crystal  method  volume of the conventional unit cell (5 atoms) [Å³]
tetragonal barium titanate  revPBE+D3  64.70